Simulation summary

According to rVV10, filled skutterudite CeFe4P12 (Im-3) has a magnetic moment of 0.00 μ_B/atom.
According to MS1, Ca2BaO3 (Immm) has an enthalpy of formation of -2.80 eV per atom.